Compound, Space group, Theory, Volume of the unit cell (Z = 1) [Å³]
monoclinic HfTaNb2N4, P2/m, r2SCAN, 87.38